MgCd3Te4 (space group #215), In_Cd, under the most favorable growth conditions for the defect / r2SCAN+rVV10 with HSE06 band edges (remark: further charges may be stable) / formation energy with Fermi level in mid gap: 0.07 eV
Cu2HgGeSeS3 (space group #8), H_i, under the most favorable growth conditions for the defect / r2SCAN with HSE06 band edges / formation energy with Fermi level in mid gap: 1.31 eV
geikielite (MgTiO3) (space group R-3), Ti on Mg's site, in the growth that favours it most / r2SCAN with HSE06 band edges (remark: further charges may be stable) / formation energy with Fermi level in mid gap: -2.50 eV
La2Cu2O2TeS (space group #99), v_La, Wyckoff site 1a, (x, y, z) = (0, 0, 0), atomic chemical potentials minimizing the defect formation energy / r2SCAN with HSE06 band edges (remark: further charges may be stable) / formation energy with Fermi level in mid gap: 0.19 eV
LiNbO3-type ZnSnO3 (space group #161), H_i, under the most favorable growth conditions for the defect / r2SCAN with HSE06 band edges / formation energy with Fermi level in mid gap: -0.37 eV
Ga4GeSb2Te (space group #121), v_Te, under the most favorable growth conditions for the defect / r2SCAN+rVV10 with HSE06 band edges (remark: further charges may be stable) / formation energy with Fermi level in mid gap: 2.47 eV
chalcopyrite CuAlS2 (space group I-42d), interstitial H, in the growth that favours it most / r2SCAN with HSE06 band edges (remark: further charges may be stable) / formation energy with Fermi level in mid gap: 1.86 eV
Ga7AlAs8 (space group F-43m), Mg on Ga's site, site 24g at 0.0 0.25 0.25, in the growth that favours it most / r2SCAN with HSE06 band edges / formation energy with Fermi level in mid gap: 0.38 eV
YGaS3 (space group #40), N_S, Wyckoff position 4b at (0.25, 0.28, 0.23), most favourable chemical potential limit for the defect / r2SCAN+rVV10 with HSE06 band edges (remark: further charges may be stable) / formation energy with Fermi level in mid gap: 1.75 eV
InAl4Sb5 (space group #44), C_Sb, Wyckoff 4d, x = 0, y = 0.3, z = 0.25, most favourable chemical potentials for this defect / r2SCAN+rVV10 with HSE06 band edges / formation energy with Fermi level in mid gap: 1.44 eV
SbO2F (space group #9), S_F, chemical potentials set by the host's decomposition products / r2SCAN with HSE06 band edges (remark: further charges may be stable) / formation energy with Fermi level in mid gap: 5.61 eV
ZnSiAsP (space group #9), Dy_Zn, under the most favorable growth conditions for the defect / r2SCAN with HSE06 band edges / formation energy with Fermi level in mid gap: 2.60 eV
BiMgVO5 (space group P21/c), O vacancy, site 4e at 0.24 0.03 0.98, in the growth that favours it most / r2SCAN with HSE06 band edges (remark: further charges may be stable) / formation energy with Fermi level in mid gap: 1.01 eV
PtGeSe (space group #29), P_Se, under the most favorable growth conditions for the defect / r2SCAN with HSE06 band edges / formation energy with Fermi level in mid gap: 0.58 eV
alpha-LiAlSi2O6, Al_Li, under the most favorable growth conditions for the defect / r2SCAN with HSE06 band edges / formation energy with Fermi level in mid gap: 1.40 eV
wurtz-stannite Ag2CdSiS4, H_i, under the most favorable growth conditions for the defect / r2SCAN with HSE06 band edges / formation energy with Fermi level in mid gap: 1.48 eV